Simulation summary

## a-Co$_{17}$Ti$_{59}$Zr$_{24}$
DFT-r2SCAN results
remark: a learned potential made the glass; this method failed its lab check
κ$_{ph}$ at 300 K: 0.73 W/(m K)

## amorphous Fe83P17
DFT-r2SCAN results
remark: a learned potential made the glass; some cells are partly ordered; this method failed its lab check
κ$_{ph}$ at 300 K: 0.94 W/(m K)

## a-Cr$_{18}$Fe$_{53}$P$_{20}$Zr$_9$
DFT-r2SCAN results
remark: a learned potential made the glass; this method failed its lab check
κ$_{ph}$ at 300 K: 0.73 W/(m K)